DFT results

Task: estimate the PBEsol, with HSE06's band energies result for gamma-copper(I) bromide (space group F-43m).
Answer: hole transport relaxation time τh 18 fs, μh (best axis, full matrix elements) 28 cm²/Vs, p-type Seebeck coefficient magnitude predicted by that model for 10¹⁸ carriers/cm³ 550 μV K⁻¹, hole DOS effective mass from the HSE06 band structure 1.70 m0, n-type weighted mobility μn(md*/m0)^(3/2) 25 cm²/Vs and product of the hole mobility and the 3/2 power of the relative DOS effective mass 61 cm²/Vs